Compound & Space group & Case & Functional & Donor level below the CBM (HSE06) [eV] & E$_{A}$ − E$_{VBM}$ of the defect (HSE06) [eV] & HSE06 energy separation between the deepest defect level and the nearest band edge [eV] \\
\hline
MoSeS & P$\bar{3}$m1, no. 164 & substitutional chlorine impurity at the selenium site & the study of a defect in HSE06 (with r2SCAN+rVV10's lattice and size correction) & 0.63 & 1.27 & 0.63 \\